Calculated properties

| Compound | Symmetry | Case | Method | Remark | Result |
|---|---|---|---|---|---|
| Y2PtZn | P4/mmm | - | HSE06 hybrid DFT | - | wavenumber of the lowest-lying optical phonon at the Brillouin zone centre (negative if imaginary) 85.71 cm-1 |
| Pd2Fe2Cr | I4/mmm | 4.5 GPa | PET-OMat-S (machine-learned potential) | - | wavenumber of the lowest-lying optical phonon at the Brillouin zone centre (negative if imaginary) 94.85 cm-1 |
| In4GaP4As | I-4m2 | - | GFN1-xTB (tight binding) | - | wavenumber of the lowest-lying optical phonon at the Brillouin zone centre (negative if imaginary) 30.17 cm-1 |
| L12 CdPt3 | - | same cell size and shape as Pt3In | DFT (PBEsol) | - | wavenumber of the lowest-lying optical phonon at the Brillouin zone centre (negative if imaginary) 112.3 cm-1; electron-phonon mass enhancement parameter λ 0.426; electron mean free path at room temperature 6.657 nm |
| Sc2FeIn4Sn2 | I4/mmm | - | r2SCAN meta-GGA | - | wavenumber of the lowest-lying optical phonon at the Brillouin zone centre (negative if imaginary) 46.28 cm-1 |
| Ge2In2Te5 | P-3m1 | - | DFT-LDA | - | wavenumber of the lowest-lying optical phonon at the Brillouin zone centre (negative if imaginary) 31.09 cm-1 |
| RbKAuP | P21/m | - | BEEF-vdW | - | wavenumber of the lowest-lying optical phonon at the Brillouin zone centre (negative if imaginary) 29.49 cm-1 |
| ZnBeS2 | P-4m2 | - | DFT (PBEsol) | - | wavenumber of the lowest-lying optical phonon at the Brillouin zone centre (negative if imaginary) 144.2 cm-1; relative permittivity εr (electronic contribution, averaged over directions) 5.750; average lattice thermal conductivity at room temperature 30.16 W/m·K; lattice thermal conductivity κ⊥ (normal to c) at room temperature 33.85 W/m·K; c-axis phonon thermal conductivity κph at room temperature 22.80 W/m·K; isotopically pure lattice thermal conductivity κ_pure at room temperature, averaged over x, y and z 33.44 W/m·K |
| Si3Ge2Sn | I-4m2 | - | DFT (PBEsol) | - | wavenumber of the lowest-lying optical phonon at the Brillouin zone centre (negative if imaginary) 62.61 cm-1 |
| PdZr2N | R3m | - | PET-OMAD-S (machine-learned potential) | - | wavenumber of the lowest-lying optical phonon at the Brillouin zone centre (negative if imaginary) 92.38 cm-1 |
| GaZn2Ti3 | P4/mmm | under biaxial strain of -0.75% in the (001) plane | r2SCAN meta-GGA | - | wavenumber of the lowest-lying optical phonon at the Brillouin zone centre (negative if imaginary) 107.1 cm-1 |
| Cu2CaSiP | I4mm | - | DFT (PBEsol) | - | wavenumber of the lowest-lying optical phonon at the Brillouin zone centre (negative if imaginary) 105.5 cm-1; phonon contribution to the basal-plane electrical resistivity at room temperature 10.27 uOhm cm; c-axis resistivity due to electron-phonon scattering at room temperature 11.26 uOhm cm; electron-phonon mass enhancement parameter λ 0.195; electron mean free path at room temperature 17.89 nm |
| H2InF5 | P1 | - | r2SCAN+D3(BJ) | - | wavenumber of the lowest-lying optical phonon at the Brillouin zone centre (negative if imaginary) 80.33 cm-1 |
| Cu3Mg2As | R-3m | - | SevenNet-0 (machine-learned potential) | - | wavenumber of the lowest-lying optical phonon at the Brillouin zone centre (negative if imaginary) 64.28 cm-1 |
| Al4IrRh3 | P4/mmm | - | HSE06 hybrid DFT | - | wavenumber of the lowest-lying optical phonon at the Brillouin zone centre (negative if imaginary) 86.25 cm-1 |
| Nb4Zr | C2/m | - | DFT (PBEsol) | - | wavenumber of the lowest-lying optical phonon at the Brillouin zone centre (negative if imaginary) 58.66 cm-1 |
| W2Se3Te | P3m1 | - | r2SCAN+rVV10 | - | wavenumber of the lowest-lying optical phonon at the Brillouin zone centre (negative if imaginary) 21.78 cm-1 |
| PtFe2Mn | R-3m | - | r2SCAN meta-GGA | not the ground state | wavenumber of the lowest-lying optical phonon at the Brillouin zone centre (negative if imaginary) 75.14 cm-1 |
| wurtzite gallium nitride | P63mc | under biaxial strain of +2% in the (10-10) plane | PBE0 | - | wavenumber of the lowest-lying optical phonon at the Brillouin zone centre (negative if imaginary) 144.2 cm-1 |
| CaSr3S4 | P4/mmm | - | MACE-MPA-0+D3(BJ) (machine-learned potential) | - | wavenumber of the lowest-lying optical phonon at the Brillouin zone centre (negative if imaginary) 61.15 cm-1 |
| Al3InP2Sb2 | Cm | [010]–[001] shear strain: +1.5% | DFT (PBEsol) | - | wavenumber of the lowest-lying optical phonon at the Brillouin zone centre (negative if imaginary) 41.57 cm-1 |
| BaSb2O6 | Pbam | - | HSE06 hybrid DFT | - | wavenumber of the lowest-lying optical phonon at the Brillouin zone centre (negative if imaginary) 67.46 cm-1 |
| TiGe2 (titanium digermanide) | P6222 | - | r2SCAN meta-GGA | - | wavenumber of the lowest-lying optical phonon at the Brillouin zone centre (negative if imaginary) 106.9 cm-1 |
| HgZnSeTe | P3m1 | - | r2SCAN meta-GGA | - | wavenumber of the lowest-lying optical phonon at the Brillouin zone centre (negative if imaginary) 20.67 cm-1 |
| SrPdCuGe2 | I-4m2 | at 16 GPa | HSE06 hybrid DFT | - | wavenumber of the lowest-lying optical phonon at the Brillouin zone centre (negative if imaginary) 67.62 cm-1 |
| Sr2STe | P4/mmm | - | SG4 | - | wavenumber of the lowest-lying optical phonon at the Brillouin zone centre (negative if imaginary) 52.16 cm-1 |
| Fe5Co | Cmmm | - | r2SCAN meta-GGA | - | wavenumber of the lowest-lying optical phonon at the Brillouin zone centre (negative if imaginary) 175.6 cm-1 |
| SrFePtP2 | I-4m2 | - | HSE06 hybrid DFT | - | wavenumber of the lowest-lying optical phonon at the Brillouin zone centre (negative if imaginary) 92.77 cm-1 |
| Zn2TiSi | P4/mmm | - | r2SCAN meta-GGA | - | wavenumber of the lowest-lying optical phonon at the Brillouin zone centre (negative if imaginary) 155.5 cm-1 |
| AuRb2F | R-3m | - | DFT (PBEsol) | - | wavenumber of the lowest-lying optical phonon at the Brillouin zone centre (negative if imaginary) 55.55 cm-1; relative permittivity εr (electronic contribution, averaged over directions) 3.626; orientationally averaged refractive index in the long-wavelength limit 1.904; double refraction (ne − no) -0.249 |
| Cs2Na2Mg4SbAs3 | I4mm | -3.6% biaxial strain in the (001) plane | DFT (PBEsol) | - | wavenumber of the lowest-lying optical phonon at the Brillouin zone centre (negative if imaginary) 54.85 cm-1 |
| BaAg2SiSe4 | I-42m | - | HSE06 hybrid DFT | - | wavenumber of the lowest-lying optical phonon at the Brillouin zone centre (negative if imaginary) 17.40 cm-1 |